Computed values

Compound & Space group & Case & Theory & Remark & Activation barrier E$_{a}$ for H$_{2}$(ads) dissociation calculated with the r2SCAN functional [eV] & E$_{TS}$ for H$_{2}$ dissociation in r2SCAN [eV] \\
\hline
Ca7Nb2O12 & R32 & (01-12) surface & r2SCAN & on (01−12), nearest to Ca and O & 0.07 & -0.11 \\